Simulation summary

Within r2SCAN+rVV10, BiSeCl (space group Pnma) is found to have an average Bader volume of Bi of 23.4 Å3, an average Bader volume of Se of 29.8 Å3 and an average Bader volume of Cl of 26.5 Å3.
Within DFT-PBEsol, In2MnTeO8 (space group Cmmm) is found to have a calculated largest energy gap near the Fermi level of 0.242 eV and a calculated energy gap between occupied and unoccupied states of 0.242 eV.
Na2MgThTe4 (space group P2/m) was studied in r2SCAN+rVV10, where its valence-band hole effective mass at an angle of 8° to a equals 0.39 m_e, its hole mass along the b-axis equals 2.3 m_e and its hole effective mass mh* at 8° from the (001) normal equals 2.8 m_e.
The (Ca(Al)–Ca(Al)) defect complex in α-Al2O3 (space group R-3c) was studied in DFT-HSE06 (remark: the host may rearrange around Ca_Al–Ca_Al(+2)), where its net spin magnetic moment ms at defect charge +2 equals 2 Bohr magnetons.